DFT results

monoclinic Na2CdSiO4 (space group No. 7) was studied in HSE06, where its computed min. direct gap equals 4.28 eV.
Cu2Zn3Ga (space group C2/m) was studied in r²SCAN, where its width of the photon-energy range with hyperbolic dispersion equals 0.00 eV and its interband ε_2 averaged over 800–2500 nm equals 36.
Within r²SCAN, hexagonal InTaS2 (space group No. 187) is found to have an average In vibrational frequency ω_av of 63 cm-1, an average Ta vibrational frequency ω_av of 147 cm-1 and an average S vibrational frequency ω_av of 309 cm-1.
rhombohedral Sc4Ir2Pd (space group No. 166) was studied in r²SCAN, at 300 K with vibrations, where its V(300 K) from r2SCAN with phonon contributions equals 19.03 Å³ per atom.
monoclinic NbAs2 (space group No. 12) was studied in r²SCAN, where its C11 equals 325 GPa, its C12 equals 59.1 GPa, its C13 equals 69.1 GPa, its C22 equals 228 GPa, its C23 equals 77.4 GPa and its C33 equals 257 GPa.
Within OFR2, Au (space group Fm-3m) is found to have an incompressibility of 166 GPa. When it is measured, the bulk modulus is 173 GPa (fcc, 293 K, adiabatic, from elastic moduli).
monoclinic Na2UO4 (space group No. 10) was studied in HSE06, where its computed electronic band gap equals 3.23 eV.
monoclinic InLu5N6 (space group No. 12) was studied in PBEsol, where its formation energy equals -1.57 eV per atom.
Within r²SCAN, the (10-1) monoclinic Ni7Si8 surface (space group No. 10) (outermost layer a half layer of Ni, subsurface Ni2Si2) is found to have a Ni surface-atom displacement along the outward normal, referenced to the slab center of 0.03 angstrom.
Within r²SCAN+rVV10, La4SiSe2S (space group P2/m) is found to have a PDOS(E_F) of lanthanum 5d orbitals per eV per atom of La of 0.60, a PDOS(E_F) of lanthanum 4f orbitals per eV per atom of La of 0.10, a PDOS(E_F) of silicon 3p orbitals per eV per atom of Si of 0.14, a PDOS(E_F) of selenium 4p orbitals per eV per atom of Se of 0.066 and a PDOS(E_F) of sulfur 3p orbitals per eV per atom of S of 0.040.
Within r²SCAN, Na2Mn2Se3 (space group C2/c) is found to have a m* of holes at 7° from the normal to (001) of 1.6 m_e, a hole effective mass at 7° from the a axis of 3.7 m_e and a hole eff. mass (b direction) of 9.3 m_e.
Within r²SCAN with spin–orbit coupling, electrons in double perovskite Ba2YBiO6 (space group Fm-3m) is found to have a peak relaxation-time-normalized power factor at room temperature of 11 ×10¹⁰ W/(m K² s), a peak relaxation-time-normalized power factor at 600 K of 29 ×10¹⁰ W/(m K² s) and a peak relaxation-time-normalized power factor at 900 K of 48 ×10¹⁰ W/(m K² s).
trigonal BaSnP2Se8 (space group No. 147) was studied in r²SCAN+rVV10, where its n(Ba 5p) per atom summed over filled states equals 6.0, its DOS-weighted average of E − E_VBM over occupied Ba 5p states equals -12.72 eV, its n(Sn 5s) per atom summed over filled states equals 1.3, its DOS-weighted average of E − E_VBM over occupied Sn 5s states equals -7.82 eV, its n(Sn 5p) per atom summed over filled states equals 2.0 and its n(P 3p) per atom summed over filled states equals 3.0.
Pa6P2Te3S (space group C2/m) was studied in r²SCAN+rVV10, where its avg. Bader charge (Pa) equals 1.55 e, its avg. Bader charge (P) equals -1.93 e, its avg. Bader charge (Te) equals -1.22 e and its avg. Bader charge (S) equals -1.77 e.
Within r²SCAN, tetragonal NaAlSi (space group No. 129) is found to have a T_c using a Morel–Anderson pseudopotential μ* of 0.10 of 0.12 K and a T_c using a Morel–Anderson pseudopotential μ* of 0.16 of 0.00 K.
Within HSE06 with spin–orbit coupling, hole carriers in triclinic Au3ScO6 (space group No. 2) is found to have a Seebeck coefficient at room temperature and a carrier concentration of 1e+18 cm⁻³ of 586 μV K⁻¹, a Seebeck coefficient at room temperature and a carrier concentration of 1e+19 cm⁻³ of 389 μV K⁻¹, a Seebeck coefficient at room temperature and a carrier concentration of 1e+20 cm⁻³ of 202 μV K⁻¹ and a Seebeck coefficient at room temperature and a carrier concentration of 1e+21 cm⁻³ of 90 μV K⁻¹.
Within TM, the (10-11) rhombohedral Rh2AgSn4 surface (space group No. 166) (3.6-Å-thick slab) (remark: doubtful: it includes the strain energy of another functional's geometry) is found to have a surface energy γ of 1.06 J m⁻².
BaSe3(101) deposited on BaF2(111), lattice match 2 was studied in r²SCAN+rVV10 with HSE06 band edges, where its valence band discontinuity ΔE_v (positive if higher in BaSe3) equals 4.14 eV and its conduction band discontinuity ΔE_c (positive if higher in BaSe3) equals -2.84 eV.
monoclinic C18H16N4S2 (space group No. 14) was studied in G0W0 with the Bethe-Salpeter equation (from r²SCAN), where its lowest G₀W₀-BSE excitation energy at Q = 0 equals 1.74 eV, its computed electron–hole binding energy counted in the optical gap E_opt equals 0.50 eV and its S_1 exciton binding energy on the G₀W₀ band structure equals 0.50 eV.
triclinic Pd8CuAu3 (space group No. 1) was studied in r²SCAN, where its minimum Cu–Au interatomic distance equals 2.71 angstrom and its first-neighbor distance r(Pd–Pd) equals 2.71 angstrom.
InN(0001)A covered by Co2B(110) was studied in r²SCAN+rVV10 with HSE06 band edges (remark: this method failed a lab check: a barrier's change between two metals on one substrate), where its Schottky barrier Φ_n equals -0.29 eV and its Schottky barrier Φ_p equals 0.97 eV.
Within evGW0, orthorhombic YScS3 (space group No. 70) is found to have a computed electronic band gap of 2.93 eV.
Within r²SCAN+D3(BJ)-ATM, triclinic Sn2S3Se (space group No. 2) (+1.6% isotropic strain within the (100) plane) is found to have a V/N of 24.9 Å³ per atom.
The (100) surface of MgVGe (space group P4/nmm) (5.7 Å film) was studied in TASK (remark: doubtful), where its net magnetization equals 0.50 μB/atom.